We ran DFT (r2SCAN) on Ni8Al in I4/mmm and found that its ε″ (interband, 0.5 eV) is 86, its ε″ (interband, 0.75 eV) is 45, its ε″ (interband, 1 eV) is 38, its ε″ (interband, 1.25 eV) is 35, its ε″ (interband, 1.5 eV) is 27 and its ε″ (interband, 2 eV) is 21.

When Sc6IrSb2 in P-62m is calculated with DFT (r2SCAN), the magnetic moment at the Ir site is 0.11 μB.

When Nb2Ta4Mo3 in P-3m1 is calculated with hybrid DFT (HSE06), the calculated band gap is 0.00 eV.

We ran PBE0 on a nearest-neighbor Y_Al–Ca_Al pair in alpha-aluminum oxide and found that its charge-state transition level (2+/+) referenced to the VBM is 0.70 eV, its charge-state transition level (+/0) referenced to the VBM is 0.91 eV and its charge-state transition level (0/-) referenced to the VBM is 1.56 eV.